First-principles data

Cd2Mg2S3Se (space group Amm2, no. 38)
functional: rSCAN
electron effective mass m*: 0.21 m0